Simulation summary

[PBEsol] Ga4SbBi3 (space group P-43m): optical reflectivity at a wavelength of 589 nm = 41.81 %, extinction coefficient at 589 nm = 1.933, real refractive index (193 nm) = 0.680, extinction coefficient at 193 nm = 2.015
[PBEsol] ScCuNiGe2 (space group I-4m2), on the lattice of YCuNiGe2: optical reflectivity at a wavelength of 589 nm = 47.98 %, real refractive index (589 nm) = 3.039, extinction coefficient at 589 nm = 2.656, real refractive index (193 nm) = 1.335, extinction coefficient at 193 nm = 2.486
[PBEsol] ordered HfSSe0.5Te0.5 (space group P2_1/m) (remark: doubtful): optical reflectivity at a wavelength of 589 nm = 44.46 %, extinction coefficient at 589 nm = 2.376
[HSE06+BSE] alpha-AgGaO2: optical reflectivity at a wavelength of 589 nm = 18.52 %, real refractive index (589 nm) = 2.511
[HSE06] tetragonal WO3 (space group P4/ncc), -0.75% uniaxial strain along [001] (remark: doubtful): optical reflectivity at a wavelength of 589 nm = 21.62 %, extinction coefficient at 589 nm = 0.001
[AM05] Nb (space group Im-3m): optical reflectivity at a wavelength of 589 nm = 55.52 %, real refractive index (589 nm) = 3.253, extinction coefficient at 589 nm = 3.342, real refractive index (193 nm) = 0.722, extinction coefficient at 193 nm = 2.745; vs lab value: refractive index = 2.83 (at 632.8 nm)
[r²SCAN] Sr2TiPtO6 (space group Fm-3m) (remark: doubtful: two programs disagree under PBEsol): optical reflectivity at a wavelength of 589 nm = 22.47 %
[r²SCAN] ZrIrCuAl (space group P-43m): optical reflectivity at a wavelength of 589 nm = 36.33 %, extinction coefficient at 589 nm = 1.588, real refractive index (193 nm) = 1.649, extinction coefficient at 193 nm = 2.553